Computed values

| Compound | Symmetry | Case | Method | Remark | Result |
|---|---|---|---|---|---|
| Ba1 Ca1 Cu1 Si3 | Fmmm | - | DFT-r2SCAN | - | absorption cross section per unit volume of a small sphere in water from 400 to 700 nm 10 μm²/μm³; absorption cross section per unit volume of a small sphere in water from 700 to 1350 nm 5.8 μm²/μm³ |
| SnGe3RuP4 | P1 | - | DFT-PBEsol | - | electron effective mass 0.20 mₑ |
| N4 Sr1 Ta2 | P6₃ | - | DFT-HSE06 | - | theoretical minimum direct energy gap 3.84 eV; crystallographic density D_x 6.91 g cm⁻³; energy above the convex hull of competing phases 13 meV atom⁻¹ |
| AuAlTe2 | I-42d | - | optB86b-vdW | - | wavenumber of the lowest-lying optical phonon at the Brillouin zone centre (negative if imaginary) 13.88 1/cm |
| Cu1 Pd1 Sr1 Zn1 | R3m | - | DFT-PBEsol | - | wavenumber of the lowest-lying optical phonon at the Brillouin zone centre (negative if imaginary) 70.43 1/cm; ρ_ph(300 K) in the ab plane 8.815 μΩ cm; e-ph resistivity at room temperature (I ∥ c) 31.78 μΩ cm; electron-phonon mass enhancement parameter λ 0.314; mean free path l_e of conduction electrons at room temperature 11.38 nm |
| olivine-type LiInSiO₄ | - | - | DFT-HSE06 | - | total magnetic moment per atom 0.00 μB/atom |
| h-BN | P6₃/mmc | interstitial aluminum (Alᵢ) | r2SCAN+rVV10 with HSE06 band edges | further charges may be stable | zero-phonon energy for electron capture at a centre of charge +3 3.72 eV; relaxation energy for electron capture in charge state +3 1.19 eV; average phonon energy for electron capture in charge state +3 46 meV; lower-bound Huang-Rhys factor for capture of an electron by the defect with charge +3 26.2; classical energy barrier to non-radiative electron capture by the defect in charge state +3 1.34 eV; PL band maximum ħω_max for radiative capture of a CBM electron in charge state +3 2.53 eV |
| Zr(SeO3)2 | R-3 | - | r2SCAN+rVV10 | - | ω_max(Γ) without LO-TO splitting 934 1/cm; position of the strongest Raman peak between 120 and 400 cm⁻¹ 298 1/cm; absolute Raman efficiency of the dominant line in the 120–400 cm⁻¹ window 228.3 10⁻⁹ per cm and steradian; area of the most intense Raman band in the 120–400 cm⁻¹ range as a percentage of the full-spectrum area 18 %; combined scattering efficiency of all Raman peaks from 120 to 400 cm⁻¹ (longitudinal optical phonons omitted) 474.4 10⁻⁹ per cm and steradian |
| CuInSb2S5 | Cmc21 | - | DFT-r2SCAN | - | number of electrons in occupied 3d states per Cu atom 9.7; mean energy of the filled copper 3d states measured from the valence band edge -1.80 eV; number of electrons in occupied 5s states per In atom 1.0; mean energy of the filled indium 5s states measured from the valence band edge -6.68 eV; number of electrons in occupied 5p states per In atom 1.6; number of electrons in occupied 5s states per Sb atom 1.9 |
| Ge1 Ni1 Ru1 Si1 | P2₁ | - | DFT-r2SCAN | - | volume 12.7 Å3/atom |
| a-Se-S-In (27 at.% S and 6 at.% In, balance Se) | - | - | r2SCAN+rVV10 | a learned potential made the glass; this method failed its lab check; its conductivities tend to be low | Allen-Feldman thermal conductivity at 600 K 0.132 W/(m K) |
| Ba4 Bi2 O1 | I4mm | - | r2SCAN+rVV10 | - | shear modulus G 20 GPa; Young's modulus E 50 GPa |
| Br7 Mg2 Rb3 | Cmmm | - | r2SCAN+rVV10 | - | energy above hull (E_hull) 28 meV atom⁻¹; atomization energy per atom 3.22 eV/atom; crystallographic density D_x 3.86 g cm⁻³ |
| Al2 P1 Sb1 Si2 | Pm | superlattice, 1/1 stacking | PET-MAD-S 1.6 (machine-learned potential) | - | formation energy from the elements -0.21 eV/atom |
| monoclinic ZrO₂ | P2₁/c | chlorine–germanium defect pair (Cl_O–Ge_Zr) | PBE0 | - | transition level ε(+1/−1) measured from the VBM 4.21 eV |
| La4Al | I4/m | - | DFT-r2SCAN | metallic, and in good metals electrons carry most of the heat | K/μ 1.80; longitudinal wave speed c_L 3.21 km s⁻¹; transverse wave speed c_T 1.81 km s⁻¹; average sound velocity 2.01 km s⁻¹; T_D 189 K; κ_L,min 0.38 W/(m K) |
| As1 Ca1 O3 | P-1 | holes | r2SCAN+SOC | - | S (600 K, doping 1e+18 cm⁻³) 757 μV K⁻¹; S (600 K, doping 1e+19 cm⁻³) 558 μV K⁻¹; S (600 K, doping 1e+20 cm⁻³) 360 μV K⁻¹; S (600 K, doping 1e+21 cm⁻³) 161 μV K⁻¹ |
| Ba8Pd5Ag | I-4 | - | DFT-r2SCAN | - | Ba–Pd nearest-neighbor distance 3.16 angstrom; Ba–Ag nearest-neighbor distance 3.32 angstrom |
| In5 Mg4 Pt2 | P2/m | - | DFT-r2SCAN | - | bulk modulus B 57 GPa |
| ordered Cs₀.₅Rb₀.₅H | P4/mmm | - | DFT-HSE06 | - | theoretical energy gap 3.05 eV |
| palladium thiophosphate (0001) covered by molybdenum diselenide (0001) | - | - | r2SCAN+rVV10 | - | ideal work of separation 0.116 J/m2; shortest distance across the interface 3.54 angstrom; dipole potential step across the interface 0.0551 eV |
| C₁₆H₄Cl₄N₄ | P-1 | - | DFT-r2SCAN | doubtful: it includes the strain energy of another functional's geometry | formation energy from the elements 0.07 eV/atom |
| Ca1 N4 W1 Zn2 | Pmn2₁ | 300 K | DFT-r2SCAN | - | upper cut-off frequency enclosing 50% of the integrated spectral thermal conductivity κ(ω) for 100 nm grains 73 1/cm; upper cut-off frequency enclosing 90% of the integrated spectral thermal conductivity κ(ω) for 100 nm grains 155 1/cm |
| As2 K1 Ta1 | I-42d | - | DD-r2SCANH | - | theoretical smallest direct gap 1.192 eV |
| Hf2 Nb1 S12 V5 | P1 | (001) plane strained biaxially by +3.6%, remaining dimensions unchanged | DFT-r2SCAN | - | wavenumber of the lowest-lying optical phonon at the Brillouin zone centre (negative if imaginary) 64.26 1/cm |
| Ca1 S1 Se1 Zn1 | P-4m2 | - | r2SCAN+D4 | - | theoretical smallest direct gap 2.200 eV |
| Co1 Ir4 Ru4 | I4/mmm | Ru-99 Mossbauer data | DFT-r2SCAN | - | Ru isomer shift δ (vs. Ru metal) -0.05 mm/s; Ru quadrupole interaction eQV_zz 0.16 mm/s; electric field gradient V_zz at Ru 2.02 ×10²¹ V/m²; Ru-site field-gradient asymmetry parameter 0.18 |
| As3 Ga3 In1 Sb1 | P3m1 | - | M06 | - | theoretical energy gap 0.65 eV |
| Al1 Cl4 Li1 | P2₁/c | - | r2SCAN0 | - | theoretical energy gap 8.31 eV |
| Sc₂CH₂ | P-3m1 | - | DFT-r2SCAN | - | D(E_F) 0.10 per eV per atom |
| K1 Sb1 Se2 | P-1 | - | r2SCAN+SOC | - | valence-band spin splitting Δ_v 0.00 meV; coefficient α of the SOC-induced valence-band spin splitting 0.00 eV Å; spin splitting of the conduction band 0.00 meV; conduction-band spin-splitting constant α 0.00 eV Å |
| P2 S8 Sr1 U1 | P4₂/mbc | 600 K | r2SCAN+rVV10 | - | κ_L,a 0.74 W/(m K); κ_ph ∥ b 0.74 W/(m K); c-axis lattice thermal conductivity 1.2 W/(m K) |